- GeSi4C4Sn (I-4): r²SCANh unit-cell volume 260.6 Å³, number of formula units Z 2
- stishovite (SiO2) (P42/mnm): RPBE unit cell volume 49.14 Å³, number of formula units Z 2, volume per atom 8.191 Å³
- Sn2Si6Ge3C5 (Imm2): MACE-MPA-0 (machine-learned potential) unit-cell volume (32 atoms) 497.8 Å³, volume per atom 15.56 Å³
- Cs2PdS2 (Immm): r2SCAN meta-GGA cell volume (Z = 2) 294.2 Å³
- Nb5Cu (P4/mmm): r2SCAN meta-GGA conventional cell volume 101.8 Å³, number of formula units Z 1
- CaSiH (Cmcm): r²SCAN+rVV10 volume of the unit cell (Z = 4) 199.3 Å³
- CaMo2Si2C (P4/mmm): DFT (PBE) unit cell volume (Z = 1) 96.00 Å³, volume per atom 16.00 Å³
- ErNi5H6 (P3m1): r2SCAN meta-GGA volume of the conventional unit cell 96.00 Å³, number of formula units Z 1